{"formula": "BaCeI6", "sg": "P-31c", "xc": "r2SCAN+rVV10", "total moment μ_tot [μB per formula unit]": 0.00}
{"formula": "NaInAl2S4", "sg": "P4/mcc", "xc": "DFT (r2SCAN)", "net magnetisation per formula unit [μB]": 0.00}
{"formula": "Cu₂CoSiO₅", "sg": "C2/m, No. 12", "xc": "r2SCANh", "net magnetic moment [μB/formula unit]": 0.00}
{"formula": "KPtNpS₃", "sg": "Cmcm, No. 63", "xc": "DFT (r2SCAN)", "total spin moment [μB/formula unit]": 0.00}
{"formula": "Au2Ti7N6", "sg": "P-3m1", "xc": "DFT (PBEsol)", "magnetic moment [μB per formula unit]": 0.00}
{"formula": "CsHg₂TlAs₂", "sg": "P3̄m1, No. 164", "xc": "r2SCAN+rVV10", "magnetic moment [μB/formula unit]": 0.00}
{"formula": "AcGaO₃", "sg": "Cm, No. 8", "xc": "DFT (PBEsol)", "net moment [μB/formula unit]": 0.00}
{"formula": "KMgSb", "sg": "P4/nmm, No. 129", "xc": "DFT (r2SCAN)", "total spin moment per formula unit [μB]": 0.00}
{"formula": "ScHf₆N", "sg": "C2/c, No. 15", "xc": "DFT (r2SCAN)", "magnetic moment [μB per formula unit]": 0.00}
{"formula": "Na₃TaCl₂F₆", "sg": "P2₁, No. 4", "xc": "r2SCAN+rVV10", "total magnetic moment [μB/formula unit]": 0.00}
{"formula": "Rb₄CoNi₃F₁₂", "sg": "R3̄m, No. 166", "xc": "DFT (r2SCAN)", "remark": "another spin order may be lower", "magnetic moment [μB/formula unit]": 3.0}
{"formula": "MgCo₂O₃", "sg": "P3m1, No. 156", "xc": "BLYP", "remark": "another spin order may be lower", "net moment [μB/formula unit]": 6.0}
{"formula": "SrGe₂", "sg": "Cmcm, No. 63", "xc": "DFT (r2SCAN)", "total spin moment per formula unit [μB]": 0.00}
{"formula": "CdCoCu₄O₆", "sg": "Pmm2, No. 25", "xc": "PBEsol+SOC", "remark": "not the ground state", "total magnetic moment per formula unit [μB]": 2.60}
{"formula": "KAsSeS", "sg": "Pm, No. 6", "xc": "rev-vdW-DF2", "magnetic moment [μB per formula unit]": 0.00}
{"formula": "Mn₄AlSnGe", "sg": "P4/nmm, No. 129", "xc": "DFT (r2SCAN)", "total moment μ_tot [μB per formula unit]": 0.01}
{"formula": "Pb₂DyTaO₆", "sg": "R3, No. 146", "xc": "DFT (PBEsol)", "remark": "4f moments left out", "total spin moment per formula unit [μB]": 0.00}
{"formula": "Pd₂NiAu", "sg": "R3̄m, No. 166", "xc": "hybrid DFT (HSE06)", "remark": "doubtful: the cells may be in different spin or electronic states, so their differences needn't come from the stated change", "magnetic moment [μB per formula unit]": 1.77}
{"formula": "Mn₄Co₅Ga", "sg": "P4/mmm, No. 123", "xc": "DFT (r2SCAN)", "total magnetic moment [μB per formula unit]": 0.00}
{"formula": "CsAg₂Sb₂", "sg": "I4/mmm, No. 139", "xc": "r2SCAN+rVV10", "total spin moment [μB per formula unit]": 0.00}
{"formula": "B2 YAu", "sg": "Pm3̄m, No. 221", "xc": "DFT (r2SCAN)", "total spin moment per formula unit [μB]": 0.00}
{"formula": "TiAlO₃", "sg": "Pnma, No. 62", "xc": "optB88-vdW", "remark": "other calculations of this phase find no net moment", "total spin moment [μB per formula unit]": 1.0}
{"formula": "Pt₃P₄", "sg": "P1̄, No. 2", "xc": "r2SCAN+rVV10", "magnetic moment [μB per formula unit]": 0.00}
{"formula": "Pb₂₄CuSn₇Te₃₂", "sg": "R3m, No. 160", "xc": "r2SCAN+rVV10", "total spin moment per formula unit [μB]": 0.00}
{"formula": "Ru₄NiRh₃Co₆", "sg": "Pm, No. 6", "xc": "hybrid DFT (HSE06)", "remark": "another spin order may be lower", "total spin moment per formula unit [μB]": 16.10}
{"formula": "LiCaBi", "sg": "Pnma, No. 62", "xc": "r2SCAN+rVV10", "net moment per formula unit [μB]": 0.00}
{"formula": "NaCrN2", "sg": "I-42d", "xc": "r2SCAN+rVV10", "net moment per formula unit [μB]": 1.0}
{"formula": "Mn₃F₈", "sg": "P1̄, No. 2", "xc": "DFT (r2SCAN)", "magnetic moment [μB/formula unit]": 13.00}
{"formula": "Na2ReI6", "sg": "P-31m", "xc": "DFT (PBEsol)", "remark": "not the ground state", "magnetic moment [μB per formula unit]": 3.00}
{"formula": "LaYNiMnO₆", "sg": "P1̄, No. 2", "xc": "DFT (r2SCAN)", "net magnetic moment [μB/formula unit]": 5.0}
{"formula": "NaSbTeSe", "sg": "P2₁2₁2₁, No. 19", "xc": "r2SCAN+rVV10", "net moment per formula unit [μB]": 0.00}
{"formula": "PHF₄", "sg": "Cmcm, No. 63", "xc": "r2SCAN+D4", "total spin moment [μB/formula unit]": 0.00}